Computed values

| Crystal | Symmetry | System | Method | Result | measured |
|---|---|---|---|---|---|
| Li1 Mn1 Ni2 | Fm-3m, #225 | - | r2SCAN | elastic stiffness c44 85.88 GPa; highest spin moment of any atom 3.426 μ_B; νH 0.289; longitudinal acoustic velocity (polycrystalline average) 5.426 km s⁻¹; shear sound speed (polycrystalline) 2.954 km s⁻¹; θD^el 434.9 K | - |
| F6 Ga1 Hg1 Tl1 | P312, #149 | - | SevenNet-l3i5 (machine-learned potential) | elastic stiffness c44 8.62 GPa; νH 0.363 | - |
| SrMoO4 (strontium molybdate) | I41/amd, #141 | - | PET-MAD-S 1.6 (machine-learned potential) | elastic stiffness c44 21.59 GPa; νH 0.344; longitudinal acoustic velocity (polycrystalline average) 4.875 km s⁻¹; shear sound speed (polycrystalline) 2.379 km s⁻¹; θD^el 310.9 K | SrMoO4 (I41/a): Poisson's ratio = 0.3, longitudinal speed of sound = 5.106 km/s (298 K, Hill average from single-crystal elastic constants, ultrasonic pulse), transverse speed of sound = 2.712 km/s (Hill average from single-crystal elastic constants, ultrasonic pulse); SrMoO4 (scheelite, I41/a): Debye temperature = 252 K (from elastic constants) |
| ordered AgCl0.75Br0.25 | I-42m, #121 | - | MACE-MPA-0 (machine-learned potential) | elastic stiffness c44 6.09 GPa; νH 0.452 | - |
| I6 Li2 Ti1 | R-3, #148 | - | PET-OMAD-S+D3(BJ) (machine-learned potential) | elastic stiffness c44 12.80 GPa; νH 0.243 | - |
| Al1 As1 Ga1 Sb1 | R3m, #160 | - | PBEsol | elastic stiffness c44 29.85 GPa; νH 0.268; Vickers hardness (empirical model) 4.946 GPa; longitudinal acoustic velocity (polycrystalline average) 4.676 km s⁻¹; shear sound speed (polycrystalline) 2.633 km s⁻¹; θD^el 295.2 K | - |
| Rh1 Ta1 | P4/mmm, #123 | - | PET-OMAD-S (machine-learned potential) | elastic stiffness c44 95.73 GPa; νH 0.345; longitudinal acoustic velocity (polycrystalline average) 4.728 km s⁻¹; shear sound speed (polycrystalline) 2.299 km s⁻¹; θD^el 309.3 K | - |
| AgAlS2 | P3m1 | - | r2SCAN | elastic stiffness c44 21.71 GPa; νH 0.322; longitudinal acoustic velocity (polycrystalline average) 5.395 km s⁻¹; shear sound speed (polycrystalline) 2.767 km s⁻¹; θD^el 350.2 K | - |
| Ge1 Ni1 O6 Y2 | R-3, #148 | - | PET-OMat-S (machine-learned potential) | elastic stiffness c44 48.39 GPa; νH 0.319; longitudinal acoustic velocity (polycrystalline average) 5.825 km s⁻¹; shear sound speed (polycrystalline) 3.004 km s⁻¹; θD^el 445.7 K | - |
| H2 Pd1 Sr1 | R-3m, #166 | - | PET-OMat-S (machine-learned potential) | elastic stiffness c44 6.60 GPa; νH 0.355; longitudinal acoustic velocity (polycrystalline average) 3.288 km s⁻¹; shear sound speed (polycrystalline) 1.558 km s⁻¹; θD^el 200.5 K | - |
| TiTaNbAl | F-43m | - | SOGGA | elastic stiffness c44 72.23 GPa; νH 0.358; longitudinal acoustic velocity (polycrystalline average) 5.178 km s⁻¹; shear sound speed (polycrystalline) 2.436 km s⁻¹; θD^el 319.8 K | - |
| Ca2 In1 | P-62m, #189 | fixed Sr2In cell | PET-OMAD-S (machine-learned potential) | elastic stiffness c44 14.45 GPa; νH 0.217; longitudinal acoustic velocity (polycrystalline average) 3.003 km s⁻¹; shear sound speed (polycrystalline) 1.806 km s⁻¹; θD^el 175.8 K | - |